With r²SCAN, we obtain for a He interstitial (He$_{i}$) in TaV$_{3}$C (Pnma) a He–host binding energy for a single guest atom of -3.69 eV, a relaxation volume of one He interstitial of 4.7 Å³ and a M$_{tot}$(host cell + one He atom) − M$_{tot}$(host cell) of 0.00 μB.